## hexagonal BaH2, (10-10) surface, top layer a half layer of H, then BaH, from the bulk band edges
DFT-HSE06 results
VBM depth below vacuum: 4.33 eV

## La2AgO in Cmcm
DFT-r2SCAN results
cell volume per atom: 22.6 A^3/atom